Calculated properties

| crystal | symmetry | functional | electronic density of states N(EF) with SO coupling [per eV per atom] |
|---|---|---|---|
| Pt5AgP2 | Immm | r2SCAN meta-GGA | 0.52 |